{"compound": "In4AsP2Sb", "space_group": "P-42m", "method": "DFT (PBEsol)", "cell volume [Å³]": 226.3, "number of formula units Z": 1}
{"compound": "Cu2MgPbSnTe4", "space_group": "Cm", "method": "r²SCAN+rVV10", "volume of the unit cell [Å³]": 994.7, "number of atoms in the cell": 36}
{"compound": "GaInTe2", "space_group": "R-3m", "method": "PET-OMat-S (machine-learned potential)", "unit cell volume (hexagonal axes, 12 atoms) [Å³]": 345.8}
{"compound": "Al5GaN6", "space_group": "P31m", "method": "PET-MAD-S 1.6 (machine-learned potential)", "unit cell volume [Å³]": 126.9, "number of formula units Z": 1, "volume per atom [Å³]": 10.58}
{"compound": "PtPd6Au", "space_group": "P4/mmm", "method": "r2SCAN meta-GGA", "unit-cell volume [Å³]": 122.5, "number of formula units Z": 1}
{"compound": "NiIr", "space_group": "P4/mmm", "method": "DFT (PBE)", "unit-cell volume [Å³]": 25.49, "number of atoms in the cell": 2, "volume per atom [Å³]": 12.75}
{"compound": "TiV2O7", "space_group": "C2", "method": "r²SCAN+U", "unit-cell volume [Å³]": 285.0, "number of atoms in the cell": 20}
{"compound": "Al2InN4Sc", "space_group": "I-42m", "method": "PET-OMat-S (machine-learned potential)", "volume of the conventional unit cell (16 atoms) [Å³]": 205.4, "volume per atom [Å³]": 12.83}
{"compound": "Ge3Sb2Se2Te4", "space_group": "R3m", "method": "DFT-LDA", "unit cell volume (hexagonal axes, Z = 3) [Å³]": 873.0}
{"compound": "CaCoF4", "space_group": "I4_1/a", "method": "r²SCAN+U", "cell volume (24 atoms) [Å³]": 300.2, "volume per atom [Å³]": 12.51}
{"compound": "Cu2MgO3", "space_group": "Pmmn", "method": "r2SCAN meta-GGA", "conventional cell volume [Å³]": 119.5, "number of formula units Z": 2}
{"compound": "AgAlCuTi", "space_group": "F-43m", "method": "DFT (PBEsol)", "cell volume V [Å³]": 235.6, "number of formula units Z": 4}
{"compound": "CdLaTl", "space_group": "P-62m", "method": "r2SCAN meta-GGA", "unit-cell volume [Å³]": 254.7, "number of formula units Z": 3}
{"compound": "AsRhY2", "space_group": "Cmcm", "method": "DFT (PBE)", "conventional cell volume [Å³]": 372.5, "number of atoms in the cell": 16, "volume per atom [Å³]": 23.28}
{"compound": "LuV4Fe2Si6", "space_group": "Immm", "method": "DFT (PBE)", "volume of the unit cell (26 atoms) [Å³]": 361.4}
{"compound": "1T-NbTe2", "method": "r²SCAN+D3(BJ)", "volume of the conventional unit cell [Å³]": 80.45, "number of formula units Z": 1}
{"compound": "LiNZn", "space_group": "R3m", "method": "DFT (PBEsol)", "volume of the conventional unit cell (hexagonal axes) [Å³]": 209.4, "number of formula units Z": 6}
{"compound": "Cr3Cu2S8Ta", "space_group": "R-3m", "method": "r²SCAN+rVV10", "remark": "not the ground state", "unit cell volume (hexagonal axes) [Å³]": 729.5, "number of atoms in the cell": 42, "volume per atom [Å³]": 17.37}
{"compound": "F48In7NaNb8", "space_group": "R-3", "method": "r2SCAN meta-GGA", "volume of the unit cell (hexagonal axes) [Å³]": 3642, "number of formula units Z": 3}
{"compound": "GeMn3Mo2", "space_group": "P6_3/mmc", "method": "r2SCAN meta-GGA", "unit cell volume [Å³]": 161.4, "number of atoms in the cell": 12, "volume per atom [Å³]": 13.45}
{"compound": "As2Cs3In3", "space_group": "R-3m", "method": "DFT (PBEsol)", "unit cell volume (hexagonal axes, 24 atoms) [Å³]": 803.0, "volume per atom [Å³]": 33.46}
{"compound": "CF3Hf4", "space_group": "Pm-3m", "method": "SevenNet-l3i5 (machine-learned potential)", "unit cell volume (8 atoms) [Å³]": 103.8, "volume per atom [Å³]": 12.97}
{"compound": "ScNbO4", "space_group": "P-4m2", "method": "PET-OMat-S (machine-learned potential)", "cell volume V [Å³]": 65.86, "number of formula units Z": 1}
{"compound": "H4Na2Pt", "space_group": "I4/mmm", "method": "DFT (PBE)", "volume of the unit cell [Å³]": 187.9, "number of formula units Z": 2, "volume per atom [Å³]": 13.42}